Calculated properties

InAlTe$_{3}$ [Cc] / r²SCAN+rVV10 / electric field gradient V$_{zz}$ at In -6.86 ×10²¹ V/m² / EFG asymmetry (In) 0.42 / modulus of the indium nuclear quadrupole coupling e²Qq/h 128 MHz / highest pure quadrupole resonance frequency of indium 21.0 MHz / electric field gradient V$_{zz}$ at Al -1.62 ×10²¹ V/m² / EFG asymmetry (Al) 0.22
NaZn$_{2}$GaO$_{4}$ [I-42m] / r²SCAN / energy above the convex hull 34 meV/atom / cohesive energy per atom 4.09 eV/atom / calculated density 4.88 g/cm3
Ti$_{6}$MnSe$_{2}$ [P-62m] / r²SCAN / shear modulus G 69.0 GPa / elastic modulus 176 GPa / Poisson's coefficient ν 0.27 / calculated density 5.88 g/cm3 / bulk modulus (K) 127 GPa / universal anisotropy index A^U 0.22
ZrSe5 [Cmcm], (010) surface, ending in 2 Se over ZrSe / r²SCAN+rVV10 / cleavage energy per unit area 17.7 meV Å⁻² / tensile surface stress τ averaged over in-plane directions -0.1 N/m